crystal, space group, system, measured, functional, remark, result
rhombohedral O3 Sr1 Ti1, "R3̄c, no. 167", interstitial H atom (Hᵢ), -, HSE06, "By its imaginary polar vibration the perfect crystal would distort at 0 K, and these numbers are for the undistorted form", trap level Et − Ev (1+/0) 3.40 eV; trap depth Ec − Et (1+/0) 0.00 eV
tetragonal Ga5 Ni1 Ru4, "P4/mmm, no. 123", -, -, r2SCAN, -, computed Eg 0.00 eV
cubic Ru4 Sn4 Sr3, "I4̄3m, no. 217", -, -, r2SCAN, -, shear modulus 39.0 GPa; Young's modulus E 102 GPa; Poisson's ratio 0.31; theoretical density 7.09 g/cm^3; bulk modulus under hydrostatic loading 89.6 GPa; universal anisotropy index A^U 0.03
orthorhombic Ga1 La4 Pd3, "Pmm2, no. 25", -, -, r2SCAN, "metallic, and in good metals electrons carry most of the heat", B/G 3.87; longitudinal speed of sound 3.37 km/s; vt 1.48 km/s; average speed of sound 1.67 km/s; characteristic Debye temperature Θ 167 K; lower limit of lattice thermal conductivity 0.40 W m-1 K-1
monoclinic Co3 Ni4 Rh1, "C2/m, no. 12", -, -, r2SCAN, -, worst-axis ρ0λ 12.4 ×10⁻¹⁶ Ω m²; degree of spin polarization of the current 33 %
trigonal Ba1 Ni1 O8 Si2 Sr2, "P3̄m1, no. 164", -, -, MACE-MPA-0 (machine-learned potential), -, lowest q = 0 optical phonon frequency ν_opt (minus sign if imaginary) -51.67 cm⁻¹
Mg3Ta6O11, P-3m1, (0001) surface, -, r2SCAN, -, E_vac − EF 3.32 eV
tetragonal Al1 O16 Rh3 Sr8, "I4̄2m, no. 121", -, -, HSE06, -, computed Eg 0.00 eV
rhombohedral Ni1 O8 Se2 Sr1, "R3̄, no. 148", -, -, r²SCAN+U, without LO-TO splitting, highest-frequency Γ mode without LO–TO splitting 894 cm⁻¹
crystalline Mo/HfSiO₄ gate stack, -, -, -, r2SCAN, a learned potential made the glass; this method failed its lab check, "Φm,eff 4.303 eV"
rhombohedral Bi₂Se₃, "R3̄m, no. 166", -, "cohesive energy = 2.62 eV per atom (heats of formation), density = 7.704 g/cm³ (paraguanajuatite, X-ray density from synthetic cell, X-ray cell), formation enthalpy = -140.2 kJ/mol (298 K)", r²SCAN+rVV10, -, energy above hull (E_hull) 0.0 meV/atom; E_coh 3.08 eV atom⁻¹; theoretical density 7.48 g/cm^3; SOC-corrected formation energy -0.335 eV atom⁻¹
monoclinic Mg1 O6 Se1 Zn2, "C2/c, no. 15", -, -, r2SCAN, -, non-SOC r2SCAN band gap 2.22 eV
orthorhombic Cu4 La1 Y1, "Immm, no. 71", -, -, r2SCAN, -, elastic modulus c44 18.4 GPa; elastic modulus c55 18.2 GPa; elastic modulus c66 17.3 GPa
LaIrH6, R-3m, +1.2% biaxial strain in the (11-20) plane, -, r2SCAN, -, length of lattice vector a 4.709 angstrom; c-axis length 12.06 angstrom; theoretical density 7.320 g/cm^3; mean NN distance 1.770 angstrom; minimum distance from H to its nearest neighbors 1.655 angstrom; distance from H to its farthest first-shell neighbor 1.655 angstrom
monoclinic Bi1 Mg1 O5 V1, "P2₁/c, no. 14", "O vacancy (Vac_O), Wyckoff position 4e at (0.24, 0.03, 0.98)", -, r²SCAN with HSE06 band edges, further charges may be stable, full width at half maximum of the emission band at 300 K for hole capture at charge 0 0.60 eV
hexagonal Cd1 Se1 Sn1 Te1, "P6₃mc, no. 186", using the SnZnSeTe cell parameters, -, r²SCAN+rVV10, -, mean NN distance 2.703 angstrom; average Cd-site bond length (3 nearest neighbors) 2.560 angstrom
rhombohedral Mg6 Pd1 Pt1, "R3̄m, no. 166", -, -, r2SCAN, -, average net Bader charge per Mg atom 1.46 e; average net Bader charge per Pd atom -4.14 e; average net Bader charge per Pt atom -4.61 e
tetragonal Ca5 O1 Sb2 Te1, "P4/mmm, no. 123", -, -, PBEsol, -, lowest q = 0 optical phonon frequency ν_opt (minus sign if imaginary) 44.31 cm⁻¹
tetragonal O5 Ra4 Sr1, "I4/m, no. 87", -, -, r2SCAN, -, theoretical density 8.018 g/cm^3; mean NN distance 2.695 angstrom; length of lattice vector a 8.885 angstrom; c-axis length 5.623 angstrom; average Ra-site bond length (6 nearest neighbors) 2.848 angstrom
orthorhombic F11 Hf2 Sr1, "Ibam, no. 72", -, -, r2SCAN, -, net spin moment with SOC 1.00 μB per formula unit
tetragonal O1 Ru1 Ti2, "P4/mmm, no. 123", -, -, r2SCAN, -, ΔHf -1.39 eV atom⁻¹
tetragonal Co1 Mn3 Ni4, "P4/mmm, no. 123", +1.5% (001) biaxial strain, -, PBEsol, -, volume per atom 10.7 Å³/atom
KNa2CrH6, P21/c, -, -, r2SCAN, -, average spin moment ms per Cr site including the moments it induces 3 Bohr magnetons
tetragonal Cs1 P3 Zn4, "P4/mmm, no. 123", -, -, r2SCAN, -, effective mass of holes in the a–b plane 0.46 m_0; c-axis hole effective mass 3.5 m_0